AlMo(BO3)2 (R32) by r²SCAN+U -> magnetic moment 0.00 μB/formula unit
BaO (F-43m) by DFT (r2SCAN) -> magnetic moment 0.00 μB/formula unit